We ran r²SCAN+D3(BJ) on orthorhombic YLuLa$_6$O$_2$ [Pmma, orthorhombic] and found that its unit cell volume (Z = 2) is 544.6 Å³.
When Fe8Co2GaSn [I4/mmm] is calculated with PET-OMat-S (machine-learned potential), the volume of the conventional unit cell is 295.1 Å³ and the number of atoms in the cell is 24.
When tetragonal Hf$_2$Ta$_2$C$_3$N [P4/mmm, tetragonal] is calculated with DFT (r2SCAN), the unit-cell volume is 92.32 Å³, the number of formula units Z is 1 and the volume per atom is 11.54 Å³.
We ran DFT (r2SCAN) on orthorhombic TaNbBeB [Amm2, orthorhombic] and found that its conventional cell volume is 96.96 Å³, its number of atoms in the cell is 8 and its volume per atom is 12.12 Å³.
We ran DFT (PBE) on wurtzite boron phosphide and found that its cell volume V (Z = 2) is 46.98 Å³.
When wurtzite cadmium oxide is calculated with MACE-MPA-0 (machine-learned potential), the unit cell volume is 68.14 Å³ and the number of formula units Z is 2.
When monoclinic RuPt$_3$Ni$_4$Si$_8$ [Pm, monoclinic] is calculated with PET-OMat-S (machine-learned potential), the cell volume V (16 atoms) is 218.5 Å³.
When hexagonal AuGe [P6$_3$/mmc, hexagonal] is calculated with DFT (PBEsol), the unit cell volume (Z = 2) is 77.15 Å³ and the volume per atom is 19.29 Å³.
We ran DFT (PBEsol) on monoclinic In$_2$AlPAs$_2$ [Pm, monoclinic] and found that its volume of the unit cell (12 atoms) is 305.0 Å³.
We ran DFT (r2SCAN) on hexagonal Zr$_5$Sb$_3$P [P6$_3$/mcm, hexagonal] and found that its unit-cell volume (18 atoms) is 378.0 Å³.
When Os [P63/mmc] is calculated with DFT-LDA, the unit cell volume is 27.39 Å³, the number of atoms in the cell is 2 and the volume per atom is 13.69 Å³.
We ran DFT (r2SCAN) on K2LiVO4 [Pbca] and found that its cell volume is 1065 Å³ and its number of atoms in the cell is 64.
When SrFe2As2 [I4/mmm] is calculated with DFT (PBEsol), the unit-cell volume (10 atoms) is 173.9 Å³ and the volume per atom is 17.39 Å³.
We ran MACE-MPA-0 (machine-learned potential) on orthorhombic W$_3$Mo$_6$MnCr$_2$ [Imm2, orthorhombic] and found that its volume of the unit cell (Z = 2) is 355.4 Å³ and its volume per atom is 14.81 Å³.
When monoclinic Ti$_2$Se [C2/m, monoclinic] is calculated with DFT (PBEsol), the unit-cell volume (24 atoms) is 419.0 Å³.
When orthorhombic ordered Al$_{0.25}$In$_{0.75}$P$_{0.25}$As$_{0.75}$ [Amm2, orthorhombic] is calculated with PW91, the unit cell volume is 431.2 Å³ and the number of atoms in the cell is 16.
When hexagonal PdNi$_5$ [P-6m2, hexagonal] is calculated with DFT (PBEsol), the unit-cell volume is 67.66 Å³, the number of atoms in the cell is 6 and the volume per atom is 11.28 Å³.
We ran r²SCAN+D3(BJ)-ATM on Ba3SrSSe3 [Pmmm] and found that its unit cell volume is 271.2 Å³ and its number of formula units Z is 1.
When orthorhombic VRuRh$_5$Ir [Immm, orthorhombic] is calculated with DFT (r2SCAN), the volume of the unit cell (Z = 2) is 218.2 Å³.
When monoclinic Ba$_2$Sr$_2$Sb$_3$ [C2/m, monoclinic] is calculated with r²SCAN+rVV10, the unit cell volume (28 atoms) is 1135 Å³ and the volume per atom is 40.54 Å³.
When orthorhombic YScBN$_3$ [Imm2, orthorhombic] is calculated with DFT (r2SCAN), the volume of the conventional unit cell (12 atoms) is 142.5 Å³ and the volume per atom is 11.88 Å³.
When tetragonal silver tantalate (AgTaO$_3$) [P4/mbm, tetragonal] is calculated with DFT (r2SCAN), the unit cell volume (Z = 2) is 121.5 Å³.
When orthorhombic ZrNb$_2$C$_2$ [Immm, orthorhombic] is calculated with PET-MAD-S 1.6 (machine-learned potential), the conventional cell volume is 140.9 Å³, the number of atoms in the cell is 10 and the volume per atom is 14.09 Å³.
We ran DFT (PBE) on rhombohedral BiInAsSb [R3m, rhombohedral] and found that its unit cell volume (hexagonal axes) is 344.0 Å³ and its number of atoms in the cell is 12.
We ran DFT (PBEsol) on orthorhombic PbTaNO$_2$ [Imma, orthorhombic] and found that its unit-cell volume (Z = 4) is 265.8 Å³.
We ran DFT (PBEsol) on orthorhombic Y$_2$AlSi$_2$ [Immm, orthorhombic] and found that its conventional cell volume is 198.5 Å³ and its number of atoms in the cell is 10.
We ran DFT-LDA on tetragonal Ta$_3$Al$_5$ [P4/mmm, tetragonal] and found that its unit cell volume is 124.7 Å³ and its number of formula units Z is 1.
When cubic TlCaF$_3$ [Pm-3m, cubic] is calculated with hybrid DFT (HSE06), the volume of the conventional unit cell is 90.10 Å³ and the number of formula units Z is 1.
When orthorhombic Ba$_2$InSbSe$_5$ [Cmc2$_1$, orthorhombic] is calculated with DFT (PBEsol), the conventional cell volume is 1050 Å³ and the number of formula units Z is 4.
When hexagonal In$_2$NbS$_2$ [P6$_3$/mmc, hexagonal] is calculated with vdW-DF-cx, the cell volume V is 215.1 Å³ and the number of atoms in the cell is 10.
When rhombohedral NiPdF$_6$ [R-3, rhombohedral] is calculated with r²SCAN+U, the conventional cell volume (hexagonal axes) is 281.3 Å³ and the number of atoms in the cell is 24.
When AcAu2In [Fm-3m] is calculated with DFT (r2SCAN), the unit-cell volume is 402.9 Å³ and the number of formula units Z is 4.